## Ba2P7Br (space group P21/m), holes
r²SCAN + spin-orbit coupling results
Seebeck coefficient at 600 K and a carrier concentration of 1e+18 cm⁻³: 645 μV/K
Seebeck coefficient at 600 K and a carrier concentration of 1e+19 cm⁻³: 447 μV/K
Seebeck coefficient at 600 K and a carrier concentration of 1e+20 cm⁻³: 253 μV/K
Seebeck coefficient at 600 K and a carrier concentration of 1e+21 cm⁻³: 78 μV/K